Simulation summary

DFT-r2SCAN gives Ir4B (R-3m) a conventional cell volume (hexagonal axes, 15 atoms) of 192.0 Å³.

DFT-r2SCAN predicts that Ti2Tl2N (P63/mmc) has a cell volume (10 atoms) of 171.9 Å³ and a volume per atom of 17.19 Å³.